We ran PET-MAD-S 1.6+D3(BJ) (machine-learned potential) on a sheet of HfSSe (two layers, turned 180°, S over S) and found that its interlayer binding energy of the bilayer is 0.328 J m-2.
When Tl₂NiPdF₆ (P4/mmm) is calculated with r2SCAN linear response, the magnon bandwidth from linear-response theory is 319 meV, the Weiss temperature from linear-response exchange parameters is -607 K, the spin-wave velocity vsw from linear-response theory is 66.0 km/s and the mean-field Néel temperature T_N from linear-response theory is 823 K.